Simulation summary

Q: What does rVV10 give for C28H22O2S4 (P21/c) (at 3 GPa)?
A: The lowest zone-center optical phonon frequency (negative if imaginary) is 12.91 cm-1.

Task: estimate the r2SCAN result for ordered In0.5Ga0.5P0.5Sb0.5 (Pmm2) (+3% uniaxial deformation along [100]).
Answer: lowest zone-center optical phonon frequency (negative if imaginary) 35.46 cm-1

Q: What does SOGGA11 give for NbPt2 (Immm) (+1.6% biaxial strain in the (001) plane)?
A: The lowest zone-center optical phonon frequency (negative if imaginary) is 94.46 cm-1.

Task: estimate the PET-OMat-S (machine-learned potential) result for LaScO2Te (I4mm).
Answer: lowest zone-center optical phonon frequency (negative if imaginary) 76.82 cm-1

Task: estimate the PBEsol result for ZrTiSi (I4/mmm) (-1.2% isotropic strain within the (001) plane).
Answer: lowest zone-center optical phonon frequency (negative if imaginary) 143.7 cm-1

Task: estimate the r2SCAN result for AcBr2I (Cmcm) (uniaxially strained by +3% along [010], zero transverse strain).
Answer: lowest zone-center optical phonon frequency (negative if imaginary) 39.21 cm-1, average high-frequency dielectric constant 4.157 and long-wavelength refractive index n∞ averaged over polarisation directions 2.039

Q: What does MACE-MPA-0 (machine-learned potential) give for Ni3CuAl2 (P3m1)?
A: The lowest zone-center optical phonon frequency (negative if imaginary) is 71.71 cm-1.

Q: What does rVV10 give for C20H14N2S6 (P21/c) (external pressure of 1.5 GPa)?
A: The lowest zone-center optical phonon frequency (negative if imaginary) is 38.19 cm-1.

Task: estimate the r2SCAN result for ordered NaIn0.5Ga0.5Te2 (I-4) (external pressure of 8 GPa).
Answer: lowest zone-center optical phonon frequency (negative if imaginary) 38.96 cm-1

Task: estimate the SevenNet-l3i5+D3(BJ) (machine-learned potential) result for Ca4ZnO5 (I4).
Answer: lowest zone-center optical phonon frequency (negative if imaginary) 109.4 cm-1

Q: What does MACE-MPA-0 (machine-learned potential) give for GdScO2 (R-3m) (external pressure of 12 GPa)?
A: The lowest zone-center optical phonon frequency (negative if imaginary) is 118.5 cm-1.

Q: What does PET-OMat-S (machine-learned potential) give for CoIrAl (F-43m)?
A: The lowest zone-center optical phonon frequency (negative if imaginary) is 172.1 cm-1.

Q: What does PBEsol give for MgGeP2 (P-4m2) (-0.5% uniaxial strain along [100])?
A: The lowest zone-center optical phonon frequency (negative if imaginary) is 89.25 cm-1.

Task: estimate the r2SCAN+D3(BJ) result for MoSSe (P3m1).
Answer: lowest zone-center optical phonon frequency (negative if imaginary) 18.95 cm-1

Task: estimate the CHGNet 0.3.0 (machine-learned potential) result for Ba2Fe2OSe2Br2 (I4/mmm).
Answer: lowest zone-center optical phonon frequency (negative if imaginary) 50.01 cm-1

Task: estimate the r2SCAN result for Mn (R-3m).
Answer: lowest zone-center optical phonon frequency (negative if imaginary) 115.9 cm-1

Q: What does r2SCAN give for Sc2Ni2Pb (Immm)?
A: The lowest zone-center optical phonon frequency (negative if imaginary) is 71.13 cm-1.

Task: estimate the r2SCAN+D3(BJ) result for MgZn2Cl6 (C2/m).
Answer: lowest zone-center optical phonon frequency (negative if imaginary) 63.62 cm-1

Task: estimate the r2SCAN result for HfRhAs (F-43m) (fixed TiRhAs cell).
Answer: lowest zone-center optical phonon frequency (negative if imaginary) 209.8 cm-1, average high-frequency dielectric constant 14.42, long-wavelength refractive index n∞ averaged over polarisation directions 3.797 and double refraction (ne − no) 0.000

Q: What does PBEsol give for LaPtIn3 (I4mm) (-1% isotropic strain within the (001) plane)?
A: The lowest zone-center optical phonon frequency (negative if imaginary) is 37.47 cm-1.

Task: estimate the PBEsol result for InAl2P2Bi (Cm).
Answer: lowest zone-center optical phonon frequency (negative if imaginary) 49.43 cm-1, Tr(κL)/3 at 300 K 11.57 W/(m K) and lattice thermal conductivity (κxx + κyy + κzz)/3 at 300 K with one isotope per element 11.57 W/(m K)

Task: estimate the r2SCAN result for Y2CrN (R-3m) (+1.5% isotropic strain within the (0001) plane).
Answer: lowest zone-center optical phonon frequency (negative if imaginary) 75.29 cm-1

Task: estimate the r2SCAN+rVV10 result for Ni5SbTe2 (I4/mmm).
Answer: lowest zone-center optical phonon frequency (negative if imaginary) 69.30 cm-1

Task: estimate the HSE06 result for Mg2Y (Fd-3m).
Answer: lowest zone-center optical phonon frequency (negative if imaginary) 98.23 cm-1

Q: What does SevenNet-l3i5 (machine-learned potential) give for Y3Ru2In (P4/mmm) (+2% (110) biaxial strain, out-of-plane dimension fixed)?
A: The lowest zone-center optical phonon frequency (negative if imaginary) is 41.15 cm-1.

Task: estimate the PBEsol result for ordered Ga0.5Al0.5P0.25Sb0.75 (C2).
Answer: lowest zone-center optical phonon frequency (negative if imaginary) 62.41 cm-1

Task: estimate the SevenNet-l3i5 (machine-learned potential) result for ordered Sr0.5Ca0.5TiN2 (P4mm).
Answer: lowest zone-center optical phonon frequency (negative if imaginary) 104.6 cm-1

Q: What does PBEsol give for Mg2ZrO4 (Pbam)?
A: The lowest zone-center optical phonon frequency (negative if imaginary) is 67.09 cm-1, the average high-frequency dielectric constant is 3.863, the Tr(κL)/3 at 300 K is 4.841 W/(m K), the lattice thermal conductivity (κxx + κyy + κzz)/3 at 300 K with one isotope per element is 4.881 W/(m K) and the long-wavelength refractive index n∞ averaged over polarisation directions is 1.966.

Q: What does PET-OMAD-S (machine-learned potential) give for SnPbGe4S2Te4 (Cm) (+1.5% isotropic strain within the (001) plane)?
A: The lowest zone-center optical phonon frequency (negative if imaginary) is 42.91 cm-1.

Q: What does HSE06 give for chalcopyrite AgInS2 (shear strain of +1.5% between the [100] and [001] directions)?
A: The lowest zone-center optical phonon frequency (negative if imaginary) is 38.97 cm-1.

Task: estimate the HSE06 result for MgSnO3 (P21/m) (-1.6% uniaxial strain along [010]).
Answer: lowest zone-center optical phonon frequency (negative if imaginary) 94.26 cm-1

Q: What does r2SCAN give for CaHfGeO5 (C2/c) (+2% biaxial strain in the (001) plane)?
A: The lowest zone-center optical phonon frequency (negative if imaginary) is 41.70 cm-1, the average high-frequency dielectric constant is 3.513 and the long-wavelength refractive index n∞ averaged over polarisation directions is 1.874.